DFT results

[r2SCAN] Zr6ZnSn (space group Pm-3, #200): elastic modulus c11 = 191 GPa, elastic modulus c12 = 57.6 GPa, elastic modulus c44 = 48.2 GPa
[r²SCAN+rVV10] C6H8N10 (space group P21/c, #14): elastic modulus c44 = 12.9 GPa, elastic modulus c55 = 16.8 GPa, elastic modulus c66 = 36.7 GPa, elastic modulus c15 = 16.1 GPa, elastic modulus c25 = 8.1 GPa, elastic modulus c35 = 11.6 GPa